Q: What does PBE+D3(BJ) give for AgAuS (Fddd)?
A: The unit cell volume (48 atoms) is 990.7 Å³.

Q: What does PBEsol give for Ca3Ag3As2P (P-62m)?
A: The conventional cell volume (9 atoms) is 181.3 Å³.

Q: What does r2SCAN give for La4GaGe3 (Pmm2)?
A: The unit-cell volume is 218.5 Å³ and the number of formula units Z is 1.

Task: estimate the r2SCAN result for Hf3TaC2N2 (R-3m).
Answer: volume of the unit cell (hexagonal axes, Z = 3) 279.1 Å³ and volume per atom 11.63 Å³

Task: estimate the r2SCAN result for CoPtO3 (Cmmm).
Answer: volume of the unit cell 212.9 Å³, number of formula units Z 4 and volume per atom 10.65 Å³

Q: What does r2SCAN give for Er2Rh3Si (R-3m)?
A: The cell volume V (hexagonal axes) is 302.6 Å³ and the number of formula units Z is 3.

Task: estimate the r2SCAN result for ZrTi2S (Cmcm).
Answer: unit cell volume (Z = 4) 261.9 Å³

Task: estimate the PBEsol+D3 result for NaTe (C2/m).
Answer: unit cell volume (8 atoms) 224.4 Å³ and volume per atom 28.04 Å³

Task: estimate the Stillinger-Weber (force field) result for CdHgZn2Te4 (I-4).
Answer: unit cell volume 495.9 Å³ and number of formula units Z 2

Task: estimate the r2SCAN result for MgAgInSe3 (Cm).
Answer: unit cell volume (12 atoms) 329.4 Å³

Task: estimate the r2SCAN result for TiCoNi2 (Cmcm).
Answer: volume of the conventional unit cell 366.4 Å³ and number of atoms in the cell 32

Q: What does r²SCAN+D4 give for ZnCdSe2 (P-4m2)?
A: The cell volume is 96.31 Å³, the number of formula units Z is 1 and the volume per atom is 24.08 Å³.

Task: estimate the r²SCAN+rVV10 result for CsInO2 (I-42d).
Answer: cell volume V (16 atoms) 328.3 Å³

Q: What does r²SCAN+rVV10 give for C8HCsN4O2 (P-1)?
A: The unit cell volume (Z = 2) is 453.1 Å³ and the volume per atom is 14.16 Å³.

Q: What does PBEsol give for Ga5P4As (R3m)?
A: The conventional cell volume (hexagonal axes) is 631.5 Å³ and the number of formula units Z is 3.

Q: What does rev-vdW-DF2 give for PtS2O8 (C2/m)?
A: The unit cell volume (22 atoms) is 290.7 Å³.